Calculated properties

1. Ba2InSbSe5 (space group Cmc2_1), In on the Sb site (In_{Sb}): r²SCAN+rVV10 with HSE06 band edges (remark: further charges may be stable; By its imaginary polar vibration the perfect crystal would distort at 0 K, and these numbers are for the undistorted form) 300 K emission peak width (FWHM) for capture of a VBM hole by the -2 charge state 0.42 eV
2. Y3Al5O12 garnet, W substituting for Y (W_{Y}): HSE06 emission FWHM at room temperature for electron capture in charge state +2 0.78 eV